Crystal	Symmetry	Functional	J<sub>s</sub> [T]	Fermi-level spin polarization [%]
NiFeMo	C2/m, No. 12	DFT-r2SCAN	0.66	-25